First-principles data

compound & symmetry & method & remark & result \\
\hline
CdSnGeAsP & P1 & r²SCAN & - & net moment 0.00 μB/formula unit \\
cubic HfS (hafnium monosulfide) & Fm-3m & r²SCAN & - & total magnetic moment per formula unit 0.00 μB \\
orthorhombic MgMnAl & Imma & r²SCAN & - & net magnetic moment per formula unit 0.00 μB \\
monoclinic MgCr$_{2}$O$_{7}$ (magnesium bichromate) & C2 & PBE & - & total magnetic moment 0.00 μB per formula unit \\
tetragonal CaNi$_{2}$Si$_{2}$ & I4/mmm & r²SCAN & - & total spin moment per formula unit 0.00 μB \\
orthorhombic Sr$_{3}$ClF$_{5}$ & Amm2 & r²SCAN & - & net moment per formula unit 0.00 μB \\
orthorhombic U$_{3}$Fe$_{4}$Ge$_{4}$ & Immm & r²SCAN & - & net magnetic moment 2.34 μB per formula unit \\
hexagonal MnCoBe$_{4}$ & P6$_{3}$mc & r²SCAN & - & total magnetic moment per formula unit 4.05 μB \\
RhPtZn3Sn2 & P63/mmc & r²SCAN & - & magnetic moment 0.00 μB per formula unit \\
triclinic Ge$_{2}$NbO$_{6}$ & P-1 & r²SCAN & - & net magnetic moment per formula unit 0.00 μB \\
tetragonal MnFe$_{2}$Ge & P4/mmm & PBEsol & - & magnetic moment 6.11 μB/formula unit \\
MnCu4Zn & P63mc & PBE & another spin order may be lower & net moment 3.82 μB per formula unit \\